Calculated properties

compound	space group	theory	total magnetic moment [μB per formula unit]
monoclinic Fe3Pt4Ni2	C2/m	HSE06 hybrid DFT	13.37